DFT results

1. InAs/Ga0.875Al0.125Sb heterostructure, coherently strained to (110)-oriented GaSb: HSE06 with spin–orbit coupling conduction band lineup (second layer measured from the first layer) 1.011 eV, valence band lineup (first layer measured from the second layer) -0.550 eV, calculated band gap of the first layer 0.253 eV, calculated band gap of the second layer 0.714 eV
2. Sn0.125Ge0.875/Si0.0625Ge0.84375Sn0.09375 heterostructure, coherently strained to (001)-oriented Ge: HSE06 with spin–orbit coupling conduction band lineup (second layer measured from the first layer) 0.0558 eV, valence band lineup (first layer measured from the second layer) 0.104 eV, calculated band gap of the second layer 0.543 eV
3. Ga0.5625In0.4375As/Ga0.375In0.625As heterostructure, coherently strained to (001)-oriented InP: HSE06 with spin–orbit coupling conduction band lineup (second layer measured from the first layer) -0.076 eV, valence band lineup (first layer measured from the second layer) -0.016 eV, calculated band gap of the first layer 0.627 eV, calculated band gap of the second layer 0.536 eV
4. MgS0.625Se0.125Te0.25/Cd0.4375Zn0.5625S heterostructure, coherently strained to (001)-oriented GaAs: HSE06 with spin–orbit coupling conduction band lineup (second layer measured from the first layer) -0.888 eV, valence band lineup (first layer measured from the second layer) 0.705 eV, calculated band gap of the first layer 2.78 eV, calculated band gap of the second layer 2.60 eV
5. AlSb0.25P0.75/Ga0.4375In0.5625P heterostructure, coherently strained to (001)-oriented GaAs: HSE06 with spin–orbit coupling conduction band lineup (second layer measured from the first layer) 0.221 eV, valence band lineup (first layer measured from the second layer) 0.110 eV, calculated band gap of the first layer 1.504 eV, calculated band gap of the second layer 1.835 eV
6. Ag0.5K0.5NbO3/Pb0.5Ca0.5SnO3 heterostructure, coherently strained to (001)-oriented Pb0.5Ca0.5SnO3: a dielectric-dependent hybrid with spin–orbit coupling (remark: this method failed a lab check: barrier for electrons) conduction band lineup (second layer measured from the first layer) 0.970 eV
7. In0.75Al0.25As0.375Sb0.625/In0.25Al0.375Ga0.375Sb heterostructure, coherently strained to (110)-oriented In0.25Al0.75Sb: HSE06 with spin–orbit coupling conduction band lineup (second layer measured from the first layer) 0.483 eV, valence band lineup (first layer measured from the second layer) -0.118 eV, calculated band gap of the first layer 0.455 eV, calculated band gap of the second layer 0.820 eV
8. CdTe0.375S0.625/CdSe heterostructure, coherently strained to (110)-oriented CdSe: HSE06 with spin–orbit coupling conduction band lineup (second layer measured from the first layer) -0.175 eV, valence band lineup (first layer measured from the second layer) 0.281 eV, calculated band gap of the first layer 1.28 eV, calculated band gap of the second layer 1.39 eV
9. PbTiO3/KNbO3 heterostructure, coherently strained to (001)-oriented PbTiO3: a dielectric-dependent hybrid with spin–orbit coupling (remark: this method failed a lab check: barrier for electrons) conduction band lineup (second layer measured from the first layer) -0.535 eV